Calculated properties

Formula; Space group; Case; experiment; Functional; Computed bandgap energy [eV]
NbHS2; P6_3/mmc; -; -; rev-vdW-DF2; 1.59
rock-salt NaBr; Fm-3m; -; band gap 7.5 eV (NaCl structure, approximate value); DFT (PBE); 4.06
Ga2Te3; Cc; -; Ga2Te3 (sphalerite type, F-43m): band gap 1.1 eV; r2SCAN+D4; 0.97
Na5AuAs2; R-3m; -; -; hybrid DFT (HSE06); 0.90
Sr2CdBr6; R-3m; -; -; hybrid DFT (HSE06); 3.81
Th2Ag; I4/mcm; -; band gap 0 eV (a metal, no gap); DFT (PBE); 0.00
AgPbF3; R3c; -; -; G0W0 with spin-orbit coupling; 4.91
Cs2KAuO; Cmcm; -; -; r2SCAN+rVV10; 1.51
Ca3BN3; P4/mmm; -2.4% isotropic strain within the (001) plane; -; PBE+rVV10L; 0.43
YGaCCl2; R3m; -; -; rev-vdW-DF2; 2.00
LaGa2; P6/mmm; -; band gap 0 eV (a metal, no gap); revPBE; 0.00
YW2B6; Immm; -; -; DFT (PBE); 0.00